{"formula": "orthorhombic Nb3In", "sg": "Cmmm, #65", "xc": "GGA-PBEsol", "volume of the unit cell [Å³]": 147.1, "number of formula units Z": 2, "volume per atom [Å³]": 18.39}
{"formula": "alpha-ThSi2-type calcium disilicide", "xc": "r²SCAN", "conventional cell volume [Å³]": 245.3, "number of formula units Z": 4, "volume per atom [Å³]": 20.44}
{"formula": "tetragonal HfNbC2", "sg": "P4/mmm, #123", "xc": "GGA-PBE", "cell volume [Å³]": 47.48, "number of formula units Z": 1}
{"formula": "monoclinic C16H10HgN4S4", "sg": "C2, #5", "xc": "HSE06+D3", "unit cell volume [Å³]": 900.8, "number of formula units Z": 2}
{"formula": "trigonal ZnHfRuO6", "sg": "P-31c, #163", "xc": "r²SCAN", "unit-cell volume [Å³]": 200.9, "number of atoms in the cell": 18}
{"formula": "trigonal AlB5N3P3", "sg": "P3m1, #156", "xc": "rev-vdW-DF2", "volume of the conventional unit cell (12 atoms) [Å³]": 116.3}
{"formula": "monoclinic Nb2TiMoO8", "sg": "Cm, #8", "xc": "PET-OMat-S (machine-learned potential)", "remark": "not the ground state", "unit cell volume (24 atoms) [Å³]": 335.1}
{"formula": "cubic lanthanum trihydride", "xc": "GGA-PBEsol", "unit cell volume (Z = 4) [Å³]": 166.6, "volume per atom [Å³]": 10.41}
{"formula": "orthorhombic Mg4N2Se", "sg": "Cmcm, #63", "xc": "GGA-PBEsol", "volume of the unit cell (Z = 4) [Å³]": 390.8, "volume per atom [Å³]": 13.96}
{"formula": "trigonal HgNiSe2", "sg": "P-3m1, #164", "xc": "r2SCAN+rVV10", "unit-cell volume [Å³]": 338.7, "number of atoms in the cell": 16}
{"formula": "tetragonal MgNbCo2", "sg": "P4/mmm, #123", "xc": "AM05", "conventional cell volume [Å³]": 55.80, "number of formula units Z": 1}
{"formula": "stannite Cu2CdGeSe4", "sg": "I-42m", "xc": "B3PW91", "unit cell volume (Z = 2) [Å³]": 377.0, "volume per atom [Å³]": 23.57}
{"formula": "triclinic Pb2Hg4Se3S3", "sg": "P1, #1", "xc": "GGA-PBEsol", "cell volume V [Å³]": 344.1, "number of atoms in the cell": 12}
{"formula": "CoIrSi2", "sg": "Pmn21", "xc": "PBE+rVV10L", "unit cell volume [Å³]": 103.9, "number of formula units Z": 2}
{"formula": "orthorhombic FeGeAs", "sg": "Pmn21, #31", "xc": "r²SCAN", "volume of the unit cell (Z = 2) [Å³]": 96.12, "volume per atom [Å³]": 16.02}
{"formula": "rhombohedral Mg3HgTe3Se", "sg": "R3m, #160", "xc": "GGA-PBEsol", "volume of the conventional unit cell (hexagonal axes) [Å³]": 762.8, "number of formula units Z": 3}
{"formula": "rhombohedral MoW3S8", "sg": "R3m, #160", "xc": "SevenNet-l3i5+D3(BJ) (machine-learned potential)", "unit cell volume (hexagonal axes) [Å³]": 622.9, "number of formula units Z": 3}
{"formula": "orthorhombic KCuHfTeS2", "sg": "Cmcm, #63", "xc": "r²SCAN", "conventional cell volume (24 atoms) [Å³]": 609.1}
{"formula": "Ta2Mn3Au", "sg": "P63/mmc", "xc": "GGA-PBEsol", "volume of the unit cell (12 atoms) [Å³]": 164.5, "volume per atom [Å³]": 13.71}
{"formula": "cubic Y4PN3", "sg": "Pm-3m, #221", "xc": "optB88-vdW", "unit cell volume (Z = 1) [Å³]": 135.4}
{"formula": "tetragonal Mg4CuGa", "sg": "I422, #97", "xc": "r²SCAN", "volume of the conventional unit cell (Z = 2) [Å³]": 226.4}
{"formula": "tetragonal Pb3CGe2", "sg": "I-4m2, #119", "xc": "r2SCAN+rVV10", "conventional cell volume [Å³]": 325.5, "number of atoms in the cell": 12}
{"formula": "CsCl-type MgRh", "sg": "Pm-3m, #221", "xc": "GGA-PBE", "volume of the unit cell [Å³]": 30.42, "number of atoms in the cell": 2, "volume per atom [Å³]": 15.21}
{"formula": "monoclinic Pb2ZrTiO6 (PZT 50/50)", "sg": "Pm, #6", "xc": "GGA-PBEsol", "volume of the unit cell (10 atoms) [Å³]": 161.8}